[PBEsol] rhombohedral InAlO3 [#155]: volume of the unit cell (hexagonal axes, 30 atoms) = 317.7 Å³
[PBEsol] monoclinic Hf2S2SeTe [#11]: conventional cell volume = 307.7 Å³, number of formula units Z = 2, volume per atom = 25.64 Å³
[r²SCAN+rVV10] C10H8N14O10 [P-1]: volume of the unit cell = 420.0 Å³, number of formula units Z = 1, volume per atom = 10.00 Å³
[r2SCAN] rhombohedral Ag6CuF12 [#148]: unit cell volume (hexagonal axes) = 808.3 Å³, number of atoms in the cell = 57
[HSE06] pyrargyrite silver thioantimonite: unit cell volume (hexagonal axes) = 997.0 Å³, number of formula units Z = 6
[MACE-MPA-0 (machine-learned potential)] rhombohedral In2Al5Sb7 [#160]: volume of the unit cell (hexagonal axes) = 1326 Å³, number of atoms in the cell = 42, volume per atom = 31.56 Å³
[PBE] rhombohedral MnP2FeO6 [#146]: volume of the conventional unit cell (hexagonal axes) = 466.1 Å³, number of formula units Z = 3
[r2SCAN] tetragonal CaZn2Si2 [#139]: unit cell volume (10 atoms) = 178.8 Å³, volume per atom = 17.88 Å³
[r²SCAN+U] triclinic Li5Ni3Mn2O10 [#2]: volume of the unit cell (Z = 1) = 169.6 Å³
[vdW-DF-cx] hexagonal IrSCl [#186]: unit cell volume (6 atoms) = 117.5 Å³
[PET-OMat-S (machine-learned potential)] hexagonal Zr6NiBi2 [#189]: cell volume V (Z = 1) = 200.6 Å³
[r2SCAN] Rh7Sn3 [C2/m]: unit-cell volume = 309.6 Å³, number of atoms in the cell = 20, volume per atom = 15.48 Å³
[MACE-MPA-0 (machine-learned potential)] tetragonal lanthanum copper oxyselenide (LaCuOSe) [#129]: unit cell volume (Z = 2) = 147.2 Å³
[PBEsol] Ru2TaNbN4 [P3m1]: cell volume V = 97.96 Å³, number of formula units Z = 1
[r2SCAN] monoclinic Ti7Fe4Co2 [#12] (remark: doubtful): volume of the unit cell = 364.1 Å³, number of atoms in the cell = 26
[HISS] hexagonal Ti2Sn [#194]: volume of the unit cell = 106.5 Å³, number of formula units Z = 2, volume per atom = 17.74 Å³